First-principles data

Within r2SCAN, the (010) surface of La4NiSi3 (space group Pmm2) (ending in La2Si2 over La2NiSi) is found to have a vacuum work function of 3.29 eV.

Within r2SCAN, the (110) surface of Sc4Co7Ge6 (space group Im-3m) (ending in Sc2CoGe2 over 2 Co) is found to have a vacuum work function of 3.64 eV.

The (100) surface of La2YNi (space group Pnma) (10.4 Å film) was studied in HISS, where its vacuum work function equals 2.87 eV.

The (010) facet of orthorhombic La3ZnO (lanthanum zinc oxide) (space group Cmcm, No. 63) was studied in r2SCAN, where its vacuum work function equals 2.87 eV.